{"compound": "Hf7B6CN2", "space_group": "Cmmm, no. 65", "method": "r²SCAN", "states at the Fermi level per eV per atom of its element (Hf 5d)": 0.44, "states at the Fermi level per eV per atom of its element (B 2p)": 0.078, "states at the Fermi level per eV per atom of its element (C 2p)": 0.15, "states at the Fermi level per eV per atom of its element (N 2p)": 0.11}
{"compound": "Ta2V11", "space_group": "R-3m, no. 166", "method": "r²SCAN", "states at the Fermi level per eV per atom of its element (Ta 5d)": 0.35, "states at the Fermi level per eV per atom of its element (V 3d)": 0.78}
{"compound": "Nb4W5Mo", "space_group": "P4/mmm, no. 123", "method": "r²SCAN", "states at the Fermi level per eV per atom of its element (Nb 4d)": 0.32, "states at the Fermi level per eV per atom of its element (W 5d)": 0.39, "states at the Fermi level per eV per atom of its element (Mo 4d)": 0.23}
{"compound": "Ba2Au3InSn4", "space_group": "P-4m2", "method": "r²SCAN", "states at the Fermi level per eV per atom of its element (Ba 5d)": 0.31, "states at the Fermi level per eV per atom of its element (Au 5d)": 0.10, "states at the Fermi level per eV per atom of its element (In 5s)": 0.064, "states at the Fermi level per eV per atom of its element (In 5p)": 0.16, "states at the Fermi level per eV per atom of its element (Sn 5s)": 0.050, "states at the Fermi level per eV per atom of its element (Sn 5p)": 0.45}